alpha-alane (AlH3), holes in the valence band | HSE06 with spin–orbit coupling | Seebeck coefficient at 900 K and a carrier concentration of 1e+18 cm⁻³: 888 μV K⁻¹ | Seebeck coefficient at 900 K and a carrier concentration of 1e+19 cm⁻³: 690 μV K⁻¹ | Seebeck coefficient at 900 K and a carrier concentration of 1e+20 cm⁻³: 491 μV K⁻¹ | Seebeck coefficient at 900 K and a carrier concentration of 1e+21 cm⁻³: 291 μV K⁻¹
Ba2InMg in Imm2, orthorhombic | r²SCAN | shortest Mg–In distance: 2.95 Å | shortest Ba–In distance: 3.70 Å
Ir2MgRh in Imma, orthorhombic | r²SCAN | ħω_p: 6.48 eV | root-mean-square Fermi velocity: 5.61 ×10⁵ m/s | product of resistivity and mean free path: 7.09 ×10⁻¹⁶ Ω m² | min. plasma freq.: 5.71 eV | maximum Drude plasma frequency: 7.67 eV | ρ_0λ along the best axis: 5.43 ×10⁻¹⁶ Ω m²
LiY2AuO2Te2 in P-4m2 | r²SCAN | theoretical direct band gap: 1.647 eV
CsF3Sn in R3m, rhombohedral | r²SCAN | electronic contribution to the dielectric constant from r2SCAN: 2.69
MgNi3Zn2 in P4/mmm, tetragonal | r²SCAN | incompressibility: 136 GPa
SSe5Sr6 in C2/m, monoclinic, at 600 K | r2SCAN+rVV10 | lattice thermal conductivity along the a axis: 4.5 W m⁻¹ K⁻¹ | κ_L,b: 4.2 W m⁻¹ K⁻¹ | κ_L,c: 4.5 W m⁻¹ K⁻¹
MgYCu2 in Fm-3m | HSE (remark: without LO-TO splitting) | highest Γ-point phonon frequency: 228 cm^-1
HgUI6 in P-1 | r2SCAN+rVV10 | formation energy: -0.75 eV per atom
Mn2Te6Tl3Zr in C2/m, monoclinic | HSE | theoretical E_g: 0.00 eV
ferroelectric orthorhombic HfO2, Sc-on-Hf substitution | HSE (remark: the host may rearrange around Sc_Hf(+1)) | E(+1/0) - E_VBM: 0.51 eV | donor ionization energy (+1/0): 5.58 eV
PS4Yb in I4_1/acd, tetragonal | r²SCAN | theoretical direct gap E_g^dir: 0.13 eV | theoretical SOC-corrected band gap: 0.10 eV
BaLu2O4 in Pnma, interstitial Lu, in the growth that favours it most | r2SCAN with HSE06 band edges (remark: further charges may be stable) | defect formation energy of the +3 charge state for E_F at the valence band edge: -5.34 eV
(1 1 0) Ba9In4 surface in I4/m, tetragonal, outermost layer In, subsurface Ba and, on the other side, outermost layer Ba, subsurface Ba | r²SCAN | average surface energy of the two slab faces: 0.44 J m⁻² | average isotropic surface stress (positive = tensile): 0.6 N/m
BaS4Y2 in Pnma, orthorhombic | r2SCAN+rVV10 and r2SCAN | strongest IR peak position: 203 cm^-1 | intensity of the strongest IR band: 1202 km/mol | combined IR intensity of all vibrational modes: 3572 km/mol | wavenumber of the highest-lying longitudinal polar phonon: 349 cm^-1
(2 1 1) CuGaGe2P4 surface in I-42m, tetragonal | r²SCAN | γ_surf: 0.94 J m⁻²
(11-20) Al2MgPt4Y surface in R-3m, rhombohedral, 8.6 Å film | HSE | workfunction: 4.39 eV
BiNbO4 in C2/c, monoclinic, free carriers (electrons) | HSE06 with spin–orbit coupling | Seebeck coefficient at 900 K and a carrier concentration of 1e+18 cm⁻³: -806 μV K⁻¹ | Seebeck coefficient at 900 K and a carrier concentration of 1e+19 cm⁻³: -608 μV K⁻¹ | Seebeck coefficient at 900 K and a carrier concentration of 1e+20 cm⁻³: -410 μV K⁻¹ | Seebeck coefficient at 900 K and a carrier concentration of 1e+21 cm⁻³: -218 μV K⁻¹
(0 0 1) CoCu2O2Se2Sr2 surface in I4/mmm, tetragonal, outermost layer half a plane of Cu, subsurface Se, from the bulk band edges | HSE | VBM depth below vacuum: 5.57 eV
NbV4W in F-43m, cubic, on the lattice of MnWV4 | LDA+SOC | D(E) averaged from about 0.2 eV below to about 0.2 eV above E_F: 0.607 states/eV per atom
AgCl6Ir in C2, monoclinic, at 300 K | r2SCAN+rVV10 | frequency ω at which the normalized cumulative κ_L reaches 50%: 30 cm^-1 | frequency ω at which the normalized cumulative κ_L reaches 90%: 72 cm^-1
NPdRhSr2 in P4/mmm, tetragonal | r²SCAN | average volume per atom: 21.6 Å^3/atom
V3Al in Fm-3m | r²SCAN | convex hull distance ΔE_hull: 0.0 meV per atom | crystal binding energy relative to isolated atoms: 4.68 eV per atom | theoretical density: 5.25 g cm⁻³
Ba4Br2PbSe in P2/m, monoclinic | r2SCAN+rVV10 | theoretical SOC-corrected band gap: 0.00 eV
(1 0 0) ordered CdSnSb0.5As1.5 surface in C2, monoclinic, outermost layer half a plane of As, subsurface CdSn | r2SCAN+rVV10 | change in distance of the outermost As atoms from the slab midplane on relaxation: 0.07 Å
NiCrTe3 in R-3 | r2SCAN with spin–orbit coupling | spin part of the magnetisation: 0.40 T
C4H4AgF4N2NbO in Cmce, orthorhombic | r2SCAN+rVV10 | average QTAIM atomic volume of Ag: 19.9 Å^3 | average QTAIM atomic volume of Nb: 8.8 Å^3 | average QTAIM atomic volume of C: 10.6 Å^3 | average QTAIM atomic volume of O: 14.8 Å^3 | average QTAIM atomic volume of N: 14.1 Å^3 | average QTAIM atomic volume of H: 5.3 Å^3
CoCu2O3 in Pmmn, orthorhombic | SCAN+rVV10 | magnetic moment: 0.56 μB per atom
(1 0 7) Au4Pt surface in I4/mmm, tetragonal | r²SCAN | workfunction: 5.26 eV
BiMg2O6P in Pnma, orthorhombic, hole trapped by its own lattice distortion | r²SCAN | self-trapping energy E_ST: 0.78 eV | level position above the VBM: 1.87 eV | lattice distortion energy: 1.09 eV
N3PaTh in Pnma, orthorhombic | r²SCAN | m_e*[001]: 4.4 mₑ | electron effective mass along [100]: 7.8 mₑ | b-axis electron effective mass: 10 mₑ
Cs2AgAlSb2 in Ibam | r2SCAN+rVV10 | energy separation between the two highest valence bands: 0.09 eV